{"compound": "CsBaCO₃F", "space_group": "#187", "method": "SevenNet-0 (machine-learned potential)", "average volume per atom [A^3/atom]": 20.6}
{"compound": "Cs2MnI2Br4", "space_group": "I4/mmm", "method": "r²SCAN+U+rVV10", "EFG tensor eigenvalue V_zz for Br [×10²¹ V/m²]": 32.0, "asymmetry parameter η of the Br EFG tensor": 0.07, "Br quadrupolar coupling constant C_Q (absolute value) [MHz]": 239, "highest-frequency Br NQR line [MHz]": 120}